Simulation summary

MgVI4 (P2/m) / rVV10 / volume of the conventional unit cell: 200.2 Å³ / number of atoms in the cell: 6
CSi2 (C2/m) / Tersoff (force field) / unit cell volume: 153.4 Å³ / number of formula units Z: 4